Calculated properties

## HfTaB4 in P6/mmm
r2SCAN meta-GGA results
colour CIELAB (L*): 80
colour CIELAB (a*): -1
colour CIELAB (b*): 11
colour CIELAB (C*): 11

## LaPtGe3 in I4mm, no. 107
r2SCAN meta-GGA results
colour CIELAB (L*): 80
colour CIELAB (a*): 1
colour CIELAB (b*): 3
colour CIELAB (C*): 4

## Ni2Sb3 in R-3c, no. 167
r2SCAN meta-GGA results
colour CIELAB (L*): 82
colour CIELAB (a*): 0.00
colour CIELAB (b*): 1
colour CIELAB (C*): 1

## Pd7InSi2 in I4/mmm, no. 139
r2SCAN meta-GGA results
colour CIELAB (L*): 81
colour CIELAB (a*): 0.00
colour CIELAB (b*): 4
colour CIELAB (C*): 4

## BaSrGaSi in Amm2, no. 38
r2SCAN meta-GGA results
colour CIELAB (L*): 71
colour CIELAB (a*): -3
colour CIELAB (b*): 2
colour CIELAB (C*): 4

## Y2Pd4Ga3 in Cmce
r2SCAN meta-GGA results
colour CIELAB (L*): 78
colour CIELAB (a*): 2
colour CIELAB (b*): 8
colour CIELAB (C*): 8

## La4AsSe3 in Cmmm, no. 65
r²SCAN+rVV10 results
colour CIELAB (L*): 46
colour CIELAB (a*): -10
colour CIELAB (b*): -9
colour CIELAB (C*): 13

## Sc3PdGa3Si2 in P-62m, no. 189
r2SCAN meta-GGA results
colour CIELAB (L*): 77
colour CIELAB (a*): 2
colour CIELAB (b*): -1
colour CIELAB (C*): 3